DFT results

formula	symmetry	method	remark	result
amorphous germanium-antimony-tellurium-selenium (16 at.% Ge, 19 at.% Sb, 22 at.% Te and 43 at.% Se)	-	r2SCAN+rVV10	a learned potential made the glass; this method failed its lab check; its conductivities tend to be low	κ_AF(600 K) 0.140 W/mK
Li2ZnMn3O8 (lithium zinc manganese oxide)	P213	HSE06	-	theoretical band gap 3.48 eV